Simulation summary

## Ca$_{2}$FeTeO$_{6}$ (P$\bar{1}$, no. 2)
HSE06 hybrid DFT results
sizes of the largest moments within atomic spheres (Fe): 3.41 μB

## C7H8KNO3 (P21/c)
r2SCAN+rVV10 results
elastic constant (C44): 12.5 GPa
elastic constant (C55): 6.3 GPa
elastic constant (C66): 5.7 GPa
elastic constant (C15): -3.5 GPa
elastic constant (C25): 1.4 GPa
elastic constant (C35): 1.0 GPa

## CuSbTe (Pnma, no. 62), (100) surface plane, 12.8 Å slab
HSEsol results
surface electron affinity: 3.95 eV

## bixbyite-type In$_{2}$O$_{3}$(110) with a CuZn(110) overlayer
r2SCAN+rVV10 with HSE06 band edges results
electron barrier: -0.02 eV

## MgScPtAu (F$\bar{4}$3m, no. 216), (110) surface plane, 6.9 Å slab
r2SCAN meta-GGA results
work function: 3.93 eV

## VMo3P2 (Immm)
r2SCAN meta-GGA results
resistivity times mean free path along worst axis: 13.8 ×10⁻¹⁶ Ω m²

## PbBrI (R$\bar{3}$m, no. 166), neutral interstitial Pb, 24-atom host supercell, chemical potentials taken from the elemental phases
HSE06+D3(BJ) results
remark: doubtful: it includes the strain energy of another functional's geometry
formation energy: 1.70 eV

## Ru (elemental ruthenium), uniaxial strain ∥ [0001]: +3%
N12 results
lowest optical phonon at the zone centre (negative if imaginary): 180.4 cm⁻¹

## 1L MoSe$_{2}$/Nb(110) interface
r2SCAN+rVV10 with HSE06 band edges results
remark: this method failed a lab check: a barrier's change between two contacts, against spectra
electron barrier: 0.760 eV
hole barrier: 1.04 eV

## MgCo2S4 (Fd-3m)
HSE06 hybrid DFT results
theoretical least direct gap: 2.63 eV

## double half-Heusler Ti$_{2}$Ni$_{2}$InSb, electron carriers
HSE06+SOC results
Seebeck coefficient at 600 K (doping 1e+18 per cm³): -417 μV/K
Seebeck coefficient at 600 K (doping 1e+19 per cm³): -441 μV/K
Seebeck coefficient at 600 K (doping 1e+20 per cm³): -252 μV/K
Seebeck coefficient at 600 K (doping 1e+21 per cm³): -88 μV/K

## Sr$_{3}$Zn$_{6}$Sn$_{5}$ (Pmmn, no. 59)
r2SCAN meta-GGA results
mean Bader basin volume (Sr): 20.3 Å³
mean Bader basin volume (Zn): 19.6 Å³
mean Bader basin volume (Sn): 32.4 Å³